At the LDA level, SnInTi6 (Pmm2) (1 + 1 superlattice) (remark: doubtful: it includes the strain energy of another functional's geometry) shows an enthalpy of formation of -0.25 eV atom⁻¹.
At the r²SCAN level, KTl (P63/mmc) shows an enthalpy of formation of -0.15 eV atom⁻¹. Experimentally, KTl (Cmce) has a formation enthalpy of -13.5 kcal/mol (298 K).
According to MACE-MPA-0 (machine-learned potential), SbAuNiSn (P3m1) has an enthalpy of formation of -0.21 eV atom⁻¹.
At the r²SCAN level, ZnCrMg14 (P-6m2) shows an enthalpy of formation of 0.03 eV atom⁻¹.
According to TM, Zr2AlC MAX phase (P63/mmc) has an enthalpy of formation of -0.73 eV atom⁻¹.
According to HSE06, SnC7Si4 (P1) (remark: doubtful: it includes the strain energy of another functional's geometry) has an enthalpy of formation of 0.62 eV atom⁻¹.
According to MACE-MPA-0 (machine-learned potential), Al3Ir7 (C2/m) has an enthalpy of formation of -0.45 eV atom⁻¹.
At the HSE06 level, TaTi7C4 (R3m) shows an enthalpy of formation of -0.79 eV atom⁻¹.
At the r2SCAN+U level, Ni2Ge3O8 (P21/c) shows an enthalpy of formation of -1.61 eV atom⁻¹.
At the MACE-MPA-0 (machine-learned potential) level, SnCu7 (Fm-3m) shows an enthalpy of formation of 0.03 eV atom⁻¹.
At the r²SCAN level, Rh2Nb (Cmmm) shows an enthalpy of formation of -0.55 eV atom⁻¹.
At the r²SCAN level, CuNaP2O6 (C2/c) shows an enthalpy of formation of -2.04 eV atom⁻¹.
At the r²SCAN level, BaFe2P4 (I4/mmm) shows an enthalpy of formation of -0.57 eV atom⁻¹.
At the HSE06, corrected for spin-orbit coupling level, Bi2Ge3O9 (P63/m) shows an enthalpy of formation of -1.47 eV atom⁻¹.
According to PET-OMat-S+D3(BJ) (machine-learned potential), MgZnCdSSe2 (Cc) has an enthalpy of formation of -0.88 eV atom⁻¹.
According to SevenNet-l3i5 (machine-learned potential), AlWSe3S (Amm2) has an enthalpy of formation of -0.38 eV atom⁻¹.